[r2SCAN+rVV10] monoclinic Ba6 N1 P2 Se1 (space group P21/c): ΔE_hull = 76 meV/atom, cohesive energy per atom = 4.02 eV/atom, D(EF) = 0.26 per eV per atom, bare electronic specific heat coefficient γ = 6.2 mJ/(mol K²), crystallographic density Dx = 4.77 g/cm^3